Task: estimate the HSE06 + spin-orbit coupling result for hole transport in La2WN4 [#70].
Answer: S at carrier concentration 1e+18 cm⁻³ and T = 600 K 738 μV/K, S at carrier concentration 1e+19 cm⁻³ and T = 600 K 540 μV/K, S at carrier concentration 1e+20 cm⁻³ and T = 600 K 345 μV/K and S at carrier concentration 1e+21 cm⁻³ and T = 600 K 167 μV/K